DFT results

r2SCAN+U gives CrTa₂O₅N (#31) a second-order elastic constant C44 of 222 GPa, a second-order elastic constant C55 of 118 GPa and a second-order elastic constant C66 of 121 GPa.
r2SCAN gives TiIrP (#62) a second-order elastic constant C44 of 115 GPa, a second-order elastic constant C55 of 133 GPa and a second-order elastic constant C66 of 107 GPa.
r2SCAN+rVV10 gives CuSbTe (#12) a second-order elastic constant C11 of 31.4 GPa, a second-order elastic constant C12 of 9.6 GPa, a second-order elastic constant C13 of 9.1 GPa, a second-order elastic constant C22 of 93.4 GPa, a second-order elastic constant C23 of 25.6 GPa and a second-order elastic constant C33 of 55.8 GPa.
r2SCAN predicts that Sc₄CBiSb (#63) has a second-order elastic constant C44 of 26.8 GPa, a second-order elastic constant C55 of 70.1 GPa and a second-order elastic constant C66 of 26.7 GPa.
r2SCAN predicts that Gd3AuO6 (P-1) has a second-order elastic constant C11 of 227 GPa, a second-order elastic constant C12 of 105 GPa, a second-order elastic constant C13 of 117 GPa, a second-order elastic constant C22 of 315 GPa, a second-order elastic constant C23 of 90.2 GPa and a second-order elastic constant C33 of 186 GPa.
r2SCAN predicts that Mn2Fe5 (P-1) has a second-order elastic constant C45 of -8.5 GPa, a second-order elastic constant C46 of -1.8 GPa and a second-order elastic constant C56 of 15.5 GPa.
r2SCAN predicts that ScCuZn₂ (#63) has a second-order elastic constant C44 of 39.2 GPa, a second-order elastic constant C55 of 76.9 GPa and a second-order elastic constant C66 of 29.5 GPa.
r2SCAN+rVV10 predicts that C₆H₃CsN₂O₆ (#2) has a second-order elastic constant C11 of 25.4 GPa, a second-order elastic constant C12 of 12.4 GPa, a second-order elastic constant C13 of 16.2 GPa, a second-order elastic constant C22 of 44.6 GPa, a second-order elastic constant C23 of 24.2 GPa and a second-order elastic constant C33 of 41.3 GPa.
r2SCAN predicts that ScCrB4 (Pbam) has a second-order elastic constant C11 of 532 GPa, a second-order elastic constant C12 of 110 GPa, a second-order elastic constant C13 of 64.0 GPa, a second-order elastic constant C22 of 525 GPa, a second-order elastic constant C23 of 70.9 GPa and a second-order elastic constant C33 of 429 GPa.
r2SCAN gives V₃GaC (#63) a second-order elastic constant C11 of 296 GPa, a second-order elastic constant C12 of 152 GPa, a second-order elastic constant C13 of 165 GPa, a second-order elastic constant C22 of 249 GPa, a second-order elastic constant C23 of 117 GPa and a second-order elastic constant C33 of 373 GPa.
r2SCAN predicts that NiCu (#51) has a second-order elastic constant C11 of 335 GPa, a second-order elastic constant C12 of 121 GPa, a second-order elastic constant C13 of 114 GPa, a second-order elastic constant C22 of 279 GPa, a second-order elastic constant C23 of 158 GPa and a second-order elastic constant C33 of 287 GPa.
r2SCAN predicts that Ag₂Hf₃OF₁₂ (#166) has a second-order elastic constant C11 of 200 GPa, a second-order elastic constant C12 of 88.7 GPa, a second-order elastic constant C13 of 45.1 GPa, a second-order elastic constant C33 of 88.6 GPa, a second-order elastic constant C44 of 26.5 GPa and a second-order elastic constant C14 of -2.9 GPa.
r2SCAN predicts that MnP-type FeP (Pnma) has a second-order elastic constant C44 of 165 GPa, a second-order elastic constant C55 of 156 GPa and a second-order elastic constant C66 of 153 GPa.
r2SCAN gives Pd₈CuAl₂ (#12) a second-order elastic constant C46 of 10.1 GPa.
r2SCAN gives AlPO4 (P21) a second-order elastic constant C11 of 50.4 GPa, a second-order elastic constant C12 of -18.9 GPa, a second-order elastic constant C13 of -1.5 GPa, a second-order elastic constant C22 of 54.9 GPa, a second-order elastic constant C23 of 21.0 GPa and a second-order elastic constant C33 of 60.0 GPa.
r2SCAN gives CaNiCuP2 (I-4m2) a second-order elastic constant C11 of 219 GPa, a second-order elastic constant C12 of 50.6 GPa, a second-order elastic constant C13 of 73.8 GPa, a second-order elastic constant C33 of 215 GPa, a second-order elastic constant C44 of 92.2 GPa and a second-order elastic constant C66 of 46.7 GPa.
r2SCAN gives Sr₂Au₂Ga (#15) a second-order elastic constant C46 of 3.0 GPa.
r2SCAN predicts that CaRhAl₁₁ (#12) has a second-order elastic constant C44 of 43.1 GPa, a second-order elastic constant C55 of 44.7 GPa, a second-order elastic constant C66 of 52.0 GPa, a second-order elastic constant C15 of 1.1 GPa, a second-order elastic constant C25 of -9.2 GPa and a second-order elastic constant C35 of 1.5 GPa.
r2SCAN gives BaCaZnO₃ (#63) (remark: elastically unstable) a second-order elastic constant C11 of 182 GPa, a second-order elastic constant C12 of 56.4 GPa, a second-order elastic constant C13 of 50.9 GPa, a second-order elastic constant C22 of 151 GPa, a second-order elastic constant C23 of 22.7 GPa and a second-order elastic constant C33 of 80.7 GPa.
r2SCAN+U gives BiMn2O2(PO4) (Pnma) a second-order elastic constant C44 of 42.8 GPa, a second-order elastic constant C55 of 28.8 GPa and a second-order elastic constant C66 of 24.8 GPa.
r2SCAN predicts that NbMnIrAl (#216) has a second-order elastic constant C11 of 407 GPa, a second-order elastic constant C12 of 160 GPa and a second-order elastic constant C44 of 133 GPa.
r2SCAN gives Fe₂Zn (#63) a second-order elastic constant C11 of 255 GPa, a second-order elastic constant C12 of 136 GPa, a second-order elastic constant C13 of 56.1 GPa, a second-order elastic constant C22 of 157 GPa, a second-order elastic constant C23 of 141 GPa and a second-order elastic constant C33 of 273 GPa.
r2SCAN predicts that BaSiO3 (P212121) has a second-order elastic constant C44 of 20.0 GPa, a second-order elastic constant C55 of 29.7 GPa and a second-order elastic constant C66 of 47.5 GPa.
r2SCAN predicts that TaCrP (#62) has a second-order elastic constant C11 of 410 GPa, a second-order elastic constant C12 of 188 GPa, a second-order elastic constant C13 of 110 GPa, a second-order elastic constant C22 of 378 GPa, a second-order elastic constant C23 of 159 GPa and a second-order elastic constant C33 of 404 GPa.